{"compound": "ThBa2Li2S5", "space_group": "C2/m", "method": "r2SCAN+rVV10", "dE_g/dP [meV/GPa]": -63.5, "calculated volume deformation potential of the band gap aV [eV]": 2.74, "calculated logarithmic volume derivative of the minimum direct bandgap [eV]": 2.95, "hydrostatic bulk modulus [GPa]": 43.1}
{"compound": "inverse spinel In2MgO4", "space_group": "Imma", "method": "r2SCAN", "dE_g/dP [meV/GPa]": 31.0, "calculated volume deformation potential of the band gap aV [eV]": -4.84, "calculated logarithmic volume derivative of the minimum direct bandgap [eV]": -4.84, "hydrostatic bulk modulus [GPa]": 156}
{"compound": "ZrGa2Ba3O8", "space_group": "P-3m1", "method": "r2SCAN", "dE_g/dP [meV/GPa]": 43.1, "calculated volume deformation potential of the band gap aV [eV]": -4.52, "calculated logarithmic volume derivative of the minimum direct bandgap [eV]": -4.11, "hydrostatic bulk modulus [GPa]": 105}
{"compound": "ZnYPO", "space_group": "P4/nmm", "method": "r2SCAN", "dE_g/dP [meV/GPa]": -8.8, "calculated volume deformation potential of the band gap aV [eV]": 0.75, "calculated logarithmic volume derivative of the minimum direct bandgap [eV]": 0.75, "hydrostatic bulk modulus [GPa]": 86.2}
{"compound": "C12H24B2F8GdNa5O21", "space_group": "R32", "method": "r2SCAN+rVV10", "dE_g/dP [meV/GPa]": 70.1, "calculated volume deformation potential of the band gap aV [eV]": -1.55, "calculated logarithmic volume derivative of the minimum direct bandgap [eV]": -1.55, "slope of ln(magnetic moment) vs. ln(volume)": 0.00, "hydrostatic bulk modulus [GPa]": 22.2}
{"compound": "Ba3ZrS5", "space_group": "I4/mcm", "method": "r2SCAN+rVV10", "dE_g/dP [meV/GPa]": -38.5, "calculated volume deformation potential of the band gap aV [eV]": 1.58, "calculated logarithmic volume derivative of the minimum direct bandgap [eV]": 1.60, "hydrostatic bulk modulus [GPa]": 40.9}
{"compound": "MoHfO4", "space_group": "C2/m", "method": "r2SCAN+U", "dE_g/dP [meV/GPa]": -4.4, "calculated volume deformation potential of the band gap aV [eV]": 0.99, "calculated logarithmic volume derivative of the minimum direct bandgap [eV]": 0.90, "slope of ln(magnetic moment) vs. ln(volume)": 0.28, "hydrostatic bulk modulus [GPa]": 226}